Calculations on Na2ZnB6O11 [C2/c] with r2SCAN yield a sodium phonon band centre of 168 cm⁻¹, a zinc phonon band centre of 174 cm⁻¹, a boron phonon band centre of 906 cm⁻¹ and an oxygen phonon band centre of 564 cm⁻¹. With r2SCAN, we obtain for SrMn2S4 [Fdd2] a strontium phonon band centre of 111 cm⁻¹, a manganese phonon band centre of 192 cm⁻¹ and a sulfur phonon band centre of 227 cm⁻¹. With r2SCAN+rVV10, we obtain for Na2Se2 [P63/mmc] a sodium phonon band centre of 155 cm⁻¹ and a selenium phonon band centre of 113 cm⁻¹. With r2SCAN, we obtain for Cr2VS4 [C2/m] a chromium phonon band centre of 227 cm⁻¹, a vanadium phonon band centre of 203 cm⁻¹ and a sulfur phonon band centre of 279 cm⁻¹. Calculations on Al3Sn(BO3)4 [R32] with r2SCAN yield an average phonon frequency of 573 cm⁻¹, a Debye temperature ΘD based on the mean phonon frequency ⟨ω⟩ of 1099 K, a max. phononic bandgap width of 203 cm⁻¹, a zero-point energy (ZPE) of 106.5 meV atom⁻¹ and a heat capacity per unit mass at constant volume and 298 K of 0.679 J/(g K). With r2SCAN, we obtain for La2Ni2In [P4/mbm] a lanthanum phonon band centre of 91 cm⁻¹, a nickel phonon band centre of 92 cm⁻¹ and an indium phonon band centre of 89 cm⁻¹. With r2SCAN, we obtain for ordered BeSnAs0.5P1.5 [C2] a beryllium phonon band centre of 475 cm⁻¹, a tin phonon band centre of 142 cm⁻¹, an arsenic phonon band centre of 180 cm⁻¹ and a phosphorus phonon band centre of 296 cm⁻¹. Calculations on Bi2Se2S [R-3m] with r2SCAN+rVV10 yield a bismuth phonon band centre of 76 cm⁻¹, a selenium phonon band centre of 126 cm⁻¹ and a sulfur phonon band centre of 172 cm⁻¹. Calculations on RbCo2Se3 [Cmcm] with r2SCAN yield an average phonon frequency of 140 cm⁻¹, a Debye temperature ΘD based on the mean phonon frequency ⟨ω⟩ of 269 K, a max. phononic bandgap width of 8 cm⁻¹, a zero-point energy (ZPE) of 26.1 meV atom⁻¹ and a heat capacity per unit mass at constant volume and 298 K of 0.323 J/(g K). Calculations on Mg3N2 [Ia-3] with r2SCAN yield a magnesium phonon band centre of 334 cm⁻¹ and a nitrogen phonon band centre of 482 cm⁻¹. With r2SCAN, we obtain for SrGeRuO5 [C2/c] a strontium phonon band centre of 137 cm⁻¹, a germanium phonon band centre of 297 cm⁻¹, a ruthenium phonon band centre of 255 cm⁻¹ and an oxygen phonon band centre of 453 cm⁻¹. Calculations on ordered CuIn0.5Ga0.5O2 [P-3m1] with r2SCAN yield a copper phonon band centre of 160 cm⁻¹, an indium phonon band centre of 189 cm⁻¹, a gallium phonon band centre of 205 cm⁻¹ and an oxygen phonon band centre of 469 cm⁻¹. With r2SCAN, we obtain for NaTm(SO4)2 [P2_1/m] a sodium phonon band centre of 167 cm⁻¹, a thulium phonon band centre of 131 cm⁻¹, a sulfur phonon band centre of 697 cm⁻¹ and an oxygen phonon band centre of 517 cm⁻¹. Calculations on Ca2Mg2CuP3 [P63/mmc] with r2SCAN yield a calcium phonon band centre of 173 cm⁻¹, a magnesium phonon band centre of 266 cm⁻¹, a copper phonon band centre of 130 cm⁻¹ and a phosphorus phonon band centre of 249 cm⁻¹. With r2SCAN+rVV10, we obtain for Eu4As2O [I4/mmm] an average phonon frequency of 126 cm⁻¹, a Debye temperature ΘD based on the mean phonon frequency ⟨ω⟩ of 242 K, a max. phononic bandgap width of 173 cm⁻¹, a zero-point energy (ZPE) of 23.5 meV atom⁻¹ and a heat capacity per unit mass at constant volume and 298 K of 0.216 J/(g K). With r2SCAN, we obtain for RhSn2 [Cmce] a rhodium phonon band centre of 139 cm⁻¹ and a tin phonon band centre of 124 cm⁻¹. Calculations on CrB-type SrGe with r2SCAN yield a strontium phonon band centre of 109 cm⁻¹ and a germanium phonon band centre of 129 cm⁻¹. With r2SCAN, we obtain for NiPtSi2 [P2_1/m] a nickel phonon band centre of 188 cm⁻¹, a platinum phonon band centre of 121 cm⁻¹ and a silicon phonon band centre of 305 cm⁻¹. With r2SCAN, we obtain for Y2Cu2O5 [C2/m] an yttrium phonon band centre of 172 cm⁻¹, a copper phonon band centre of 226 cm⁻¹ and an oxygen phonon band centre of 398 cm⁻¹. Calculations on CrO(OH) [Pmn2_1] with r2SCAN+U yield a chromium phonon band centre of 317 cm⁻¹, an oxygen phonon band centre of 501 cm⁻¹ and a hydrogen phonon band centre of 1588 cm⁻¹. With r2SCAN, we obtain for infinite-layer SrCuO2 [P4/mmm] an average phonon frequency of 264 cm⁻¹, a Debye temperature ΘD based on the mean phonon frequency ⟨ω⟩ of 507 K, a max. phononic bandgap width of 0 cm⁻¹, a zero-point energy (ZPE) of 49.2 meV atom⁻¹ and a heat capacity per unit mass at constant volume and 298 K of 0.468 J/(g K). With r2SCAN, we obtain for Mg2ZrO4 [C2/m] a magnesium phonon band centre of 353 cm⁻¹, a zirconium phonon band centre of 216 cm⁻¹ and an oxygen phonon band centre of 441 cm⁻¹. Calculations on Ca(HF2)2 [Fddd] with r2SCAN yield a calcium phonon band centre of 214 cm⁻¹, a hydrogen phonon band centre of 1267 cm⁻¹ and a fluorine phonon band centre of 283 cm⁻¹. Calculations on Ba3Rh2O9 [R-3c] with r2SCAN yield a barium phonon band centre of 93 cm⁻¹, a rhodium phonon band centre of 266 cm⁻¹ and an oxygen phonon band centre of 390 cm⁻¹. Calculations on BaCaGe [P4/nmm] with r2SCAN yield a barium phonon band centre of 65 cm⁻¹, a calcium phonon band centre of 168 cm⁻¹ and a germanium phonon band centre of 113 cm⁻¹. Calculations on FeNi8 [I4/mmm] with r2SCAN yield an iron phonon band centre of 220 cm⁻¹ and a nickel phonon band centre of 213 cm⁻¹. Calculations on Cu3MgFe2O8 [R-3m] with r2SCAN+U yield a copper phonon band centre of 236 cm⁻¹, a magnesium phonon band centre of 348 cm⁻¹, an iron phonon band centre of 264 cm⁻¹ and an oxygen phonon band centre of 413 cm⁻¹. Calculations on BaSrMgSbAs [Cmc2_1] with r2SCAN+rVV10 yield a barium phonon band centre of 90 cm⁻¹, a strontium phonon band centre of 101 cm⁻¹, a magnesium phonon band centre of 209 cm⁻¹, an antimony phonon band centre of 102 cm⁻¹ and an arsenic phonon band centre of 127 cm⁻¹. Calculations on MgMn(SeO4)2 [I-4m2] with r2SCAN+U yield a magnesium phonon band centre of 204 cm⁻¹, a manganese phonon band centre of 174 cm⁻¹, a selenium phonon band centre of 341 cm⁻¹ and an oxygen phonon band centre of 444 cm⁻¹. With r2SCAN, we obtain for Ca2FeN2 [C2/m] a calcium phonon band centre of 215 cm⁻¹, an iron phonon band centre of 237 cm⁻¹ and a nitrogen phonon band centre of 434 cm⁻¹. With r2SCAN, we obtain for CaRh2Sn [Fm-3m] a calcium phonon band centre of 239 cm⁻¹, a rhodium phonon band centre of 126 cm⁻¹ and a tin phonon band centre of 131 cm⁻¹. With r2SCAN, we obtain for Ca2AgRuO6 [R3] an average phonon frequency of 310 cm⁻¹, a Debye temperature ΘD based on the mean phonon frequency ⟨ω⟩ of 596 K, a zero-point energy (ZPE) of 57.7 meV atom⁻¹ and a heat capacity per unit mass at constant volume and 298 K of 0.526 J/(g K).